First-principles data

| Compound | Functional | Remark | Average Z*(Al) [e] | Average Z*(N) [e] | Average Z*(O) [e] | Average Z*(Si) [e] | Average Z*(Sr) [e] |
|---|---|---|---|---|---|---|---|
| glassy Si₂₀.₇Sr₁₂.₂Al₇.₇O₄₈.₂N₁₁.₃ | r2SCAN+rVV10 | a learned potential made the glass | 2.65 | -2.12 | -1.83 | 3.02 | 2.45 |